First-principles data

- tetragonal calcium manganese cobalt phosphide (CaMnCoP2) (space group I-4m2, No. 119): DFT-r2SCAN magnetic transition temperature (MFA) 1110 K, Curie–Weiss temperature -1320 K, magnon bandwidth 579 meV
- monoclinic rubidium chromium chloride (RbCrCl3) (space group C2/c, No. 15): r2SCAN+U+rVV10 magnetic transition temperature (MFA) 168 K, Curie–Weiss temperature -172 K
- rhombohedral cobalt indium tin oxide (CoIn2SnO6) (space group R3, No. 146): r2SCAN+U magnetic transition temperature (MFA) 2.9 K, Curie–Weiss temperature -7.5 K, magnon bandwidth 0.87 meV, speed of the fastest magnons 0.53 km s⁻¹
- monoclinic C16H14MnN8 (space group P21/c, No. 14): r2SCAN+rVV10 magnetic transition temperature (MFA) 7.5 K, Curie–Weiss temperature -7.5 K, magnon bandwidth 0.78 meV, speed of the fastest magnons 0.86 km s⁻¹
- Ba6Te5 (space group C2/m): DFT-r2SCAN magnetic transition temperature (MFA) 12 K, Curie–Weiss temperature 12 K, magnon bandwidth 61 meV
- tetragonal Hf4MnRu3 intermetallic (space group P4/mmm, No. 123): DFT-r2SCAN magnetic transition temperature (MFA) 101 K, Curie–Weiss temperature 101 K, magnon bandwidth 294 meV
- tetragonal TiRh intermetallic (space group P4/mmm, No. 123): DFT-r2SCAN magnetic transition temperature (MFA) 108 K, Curie–Weiss temperature 70 K, magnon bandwidth 299 meV
- tetragonal CaV2Ir2 intermetallic (space group I4/mmm, No. 139): DFT-r2SCAN (remark: The state that began with all its spins parallel has lost its moments, and lies 22 meV per spin above this order in r2SCAN, which is far less than parallel spins do in the model. So its spins don't follow the model, and none of these values can be relied on) magnetic transition temperature (MFA) 711 K, magnon bandwidth 556 meV
- orthorhombic tin iridium oxide (SnIrO4) (space group Cmmm, No. 65): DFT-r2SCAN magnetic transition temperature (MFA) 246 K, Curie–Weiss temperature 191 K, magnon bandwidth 336 meV
- Ba2Ti6O13 (space group C2/m): DFT-r2SCAN magnetic transition temperature (MFA) 184 K, Curie–Weiss temperature -90 K
- monoclinic CuBa2Si2O7: r2SCAN+U magnetic transition temperature (MFA) 15 K, Curie–Weiss temperature -15 K, magnon bandwidth 7.6 meV, speed of the fastest magnons 5.6 km s⁻¹
- NaLiFe2P2 (space group P4mm): DFT-r2SCAN magnetic transition temperature (MFA) 455 K, Curie–Weiss temperature -1300 K, magnon bandwidth 378 meV, speed of the fastest magnons 130 km s⁻¹